r²SCAN run on InB2NSb2 (Cm) finished: unit cell volume = 226.9 Å³, number of atoms in the cell = 12